Ba8(BrO3)(O2)2Br11 (space group Cm, No. 8); r²SCAN+rVV10; magnetic moment per atom: 0.0 Bohr magnetons per atom
rock-salt BaSe (space group Fm-3m), at 1.5 GPa; GW (G0W0@PBE); calculated bandgap energy: 3.0 eV; vs experiment: BaSe (Fm-3m) at ambient pressure: band gap = 3.7 eV